Simulation summary

We ran optB86b-vdW on WTeSe (C2/m) and found that its volume of the unit cell is 280.4 Å³ and its number of formula units Z is 4.
We ran PET-OMat-S (machine-learned potential) on TiIrGe (P-6m2, #187) and found that its cell volume V is 45.87 Å³ and its number of formula units Z is 1.
When wurtzite indium(III) nitride is calculated with r²SCAN, the cell volume V (4 atoms) is 62.37 Å³.
We ran PBEsol on Y3MnAl3Ge2 (P-62m, #189) and found that its cell volume V is 171.4 Å³ and its number of formula units Z is 1.
When CoNi4Zn5 (P4/mmm, #123) is calculated with r²SCAN, the unit-cell volume (Z = 1) is 116.8 Å³.
When CuPt-ordered GaAlAs2 is calculated with r²SCAN, the cell volume (hexagonal axes, 12 atoms) is 280.6 Å³.
When AuCoP (F-43m, #216) is calculated with HSE12s, the volume of the conventional unit cell is 193.4 Å³ and the number of formula units Z is 4.
When LaAuSe2 (C2/m, #12) is calculated with LDA, the unit cell volume is 220.5 Å³ and the number of atoms in the cell is 8.
When cubic lanthanum trihydride is calculated with PBE, the unit cell volume is 172.6 Å³ and the number of formula units Z is 4.
When TiSO5 (Pnma, #62) is calculated with TPSS, the cell volume (28 atoms) is 394.0 Å³.
When CoZnCr4O8 (F-43m, #216) is calculated with r²SCAN, the volume of the unit cell (56 atoms) is 582.7 Å³ and the volume per atom is 10.41 Å³.
We ran PBE on Pb2NbSnO6 (Pmm2) and found that its conventional cell volume is 164.0 Å³, its number of atoms in the cell is 10 and its volume per atom is 16.40 Å³.
We ran r²SCAN on reidite (zirconium orthosilicate) and found that its unit cell volume is 236.7 Å³ and its number of formula units Z is 4.
We ran r²SCAN on Sr2Sc2O5 (Ima2) and found that its unit cell volume is 536.0 Å³ and its number of formula units Z is 4.
We ran SevenNet-l3i5 (machine-learned potential) on La2GaSn (Amm2, #38) and found that its cell volume V is 243.8 Å³ and its number of formula units Z is 2.
When Cd3SeTe2 (Pmm2, #25) is calculated with PET-MAD-S 1.6 (machine-learned potential), the cell volume V (12 atoms) is 396.5 Å³.
We ran r2SCAN+rVV10 on sodium trifluoroberyllate (Cc, #9) and found that its unit cell volume (Z = 4) is 237.8 Å³.
We ran r2SCAN+U on AgMnP2O7 (P21/c, #14) and found that its unit cell volume (Z = 4) is 524.9 Å³ and its volume per atom is 11.93 Å³.
When Hf2Co2SiGe3 (Amm2, #38) is calculated with r2SCAN+rVV10, the volume of the unit cell is 242.7 Å³, the number of atoms in the cell is 16 and the volume per atom is 15.17 Å³.
When PtGa2S4 (C2/m) is calculated with BEEF-vdW, the conventional cell volume is 310.4 Å³ and the number of formula units Z is 2.
We ran PBE on W2TiN3 (P-6m2, #187) and found that its volume of the unit cell is 60.45 Å³ and its number of atoms in the cell is 6.
We ran rev-vdW-DF2 on calcium chloride (P-3m1, #164) and found that its cell volume (Z = 1) is 83.24 Å³ and its volume per atom is 27.75 Å³.
We ran r²SCAN on W2Ni5Ir2 (P-1, #2) and found that its cell volume V (Z = 1) is 112.8 Å³.
We ran vdW-DF-cx on Cu2TlAlS3Se (P1) and found that its unit cell volume is 171.0 Å³ and its number of atoms in the cell is 8.
When KNaAs2Te4 (P1, #1) is calculated with r2SCAN+rVV10, the volume of the unit cell is 280.4 Å³ and the number of formula units Z is 1.
We ran SevenNet-0 (machine-learned potential) on InAl2P2Sb (P3m1) and found that its conventional cell volume is 149.9 Å³, its number of atoms in the cell is 6 and its volume per atom is 24.98 Å³.
We ran PBEsol+D3(BJ) on H2CdO2 (P-3m1) and found that its conventional cell volume is 46.22 Å³ and its number of atoms in the cell is 5.
When orthorhombic SiP (Cmc21) is calculated with PET-OMATPES (a learned potential that was trained on r2SCAN), at its own relaxed structure and not DFT's, the volume of the unit cell is 1052 Å³ and the number of formula units Z is 24.
We ran r2SCAN+U on BaLu2NiO5 (Pnma, #62) and found that its conventional cell volume is 471.6 Å³, its number of atoms in the cell is 36 and its volume per atom is 13.10 Å³.
When InGaN2 (Pmc21, #26) is calculated with PBEsol, the unit cell volume is 106.4 Å³ and the number of formula units Z is 2.
When PbZnS2 (P-4m2) is calculated with PET-OMat-S (machine-learned potential), the conventional cell volume is 109.0 Å³ and the number of atoms in the cell is 4.
We ran HSE06 on SnPb3C2Ge2 (Pmm2, #25) and found that its unit cell volume (8 atoms) is 191.3 Å³.